Computed values

Task: estimate the DFT (LDA) result for ZnSe (Fm-3m).
Answer: unit cell volume 141.3 Å³ and number of formula units Z 4

Q: What does r2SCAN+rVV10 give for RbLaIn4I8 (Pnnm)?
A: The unit cell volume is 1233 Å³ and the number of atoms in the cell is 28.

Task: estimate the DFT (r2SCAN) result for Cd7S2SeTe4 (R3m).
Answer: unit cell volume (hexagonal axes) 1056 Å³ and number of formula units Z 3

Q: What does r2SCAN+rVV10 give for La2PI (R-3m)?
A: The cell volume V (hexagonal axes, 12 atoms) is 372.2 Å³.

Task: estimate the DFT (r2SCAN) result for Nd2MgTiO6 (P21/c).
Answer: conventional cell volume 238.6 Å³ and number of atoms in the cell 20

Q: What does DFT (LDA) give for AgCuO (Cmme) (remark: doubtful: it relaxed to a cell whose proportions differ from the given one's by over 8%)?
A: The unit cell volume (12 atoms) is 170.0 Å³.

Task: estimate the DFT (r2SCAN) result for Ag3ReO5 (R-3).
Answer: cell volume (hexagonal axes, 54 atoms) 908.8 Å³ and volume per atom 16.83 Å³

Task: estimate the DFT (r2SCAN) result for chalcopyrite CuGaS2 (I-42d).
Answer: unit cell volume (16 atoms) 297.6 Å³

Task: estimate the DFT (r2SCAN) result for CaLa2Ag9 (R-3m).
Answer: unit cell volume (hexagonal axes, 36 atoms) 786.2 Å³

Task: estimate the DFT (r2SCAN) result for LiCu2Al (Fm-3m).
Answer: volume of the conventional unit cell 198.4 Å³ and number of atoms in the cell 16

Task: estimate the hybrid DFT (HSE06) result for CaN2 (I4/mmm).
Answer: unit cell volume (Z = 2) 76.40 Å³

Q: What does DFT (r2SCAN) give for SiO2 (P6222)?
A: The cell volume (9 atoms) is 123.0 Å³.

Q: What does DFT (r2SCAN) give for GaAl5P6 (C222)?
A: The volume of the conventional unit cell (Z = 2) is 492.3 Å³.

Task: estimate the hybrid DFT (HSE06) result for Pt5Pb (Cmmm).
Answer: unit cell volume 196.4 Å³, number of formula units Z 2 and volume per atom 16.37 Å³

Q: What does DFT (r2SCAN) give for ZrFe4Al (F-43m)?
A: The volume of the conventional unit cell is 326.4 Å³ and the number of formula units Z is 4.

Q: What does DFT (r2SCAN) give for GePoO4 (I41/a)?
A: The cell volume V is 283.4 Å³ and the number of formula units Z is 4.